TiCoAl2 (P4/mmm) was studied in r2SCAN meta-GGA, where its density of states within about 0.2 eV of the Fermi level equals 0.690 states/eV per atom, its mean Fermi velocity equals 3.447 10⁵ m/s, its shear modulus (Hill average) equals 97.55 GPa, its Young's modulus (Hill average) equals 240.2 GPa, its elastic constant C11 equals 269.5 GPa and its elastic constant C12 equals 74.56 GPa.

Zr5Ir3H (P63/mcm) was studied in r2SCAN meta-GGA, where its magnetic moment equals 0.00 μB per atom.